compound  space group  method  result
rhombohedral AlSc3N4  R-3m  PET-OMAD-S (machine-learned potential)  unit cell volume (hexagonal axes) 250.1 Å³; number of formula units Z 3
hexagonal ZrMg  P-6m2  PBEsol  cell volume (Z = 1) 43.17 Å³
monoclinic YPSe3  P2_1/c  r²SCAN+rVV10  cell volume (20 atoms) 499.8 Å³
rhombohedral Ti11Cu4S24  R-3  r²SCAN  unit cell volume (hexagonal axes, 117 atoms) 2143 Å³
orthorhombic Tl2K2RbCl5  Immm  r²SCAN+rVV10  unit-cell volume 639.0 Å³; number of atoms in the cell 20
orthorhombic CaCl2  Pnnm  optB88-vdW  unit cell volume (Z = 2) 166.5 Å³
trigonal GeBiSe3  P-31m  SCAN+rVV10  unit cell volume (10 atoms) 279.3 Å³
chalcopyrite CdSiAs2  I-42d  PBEsol  conventional cell volume (Z = 4) 380.1 Å³; volume per atom 23.76 Å³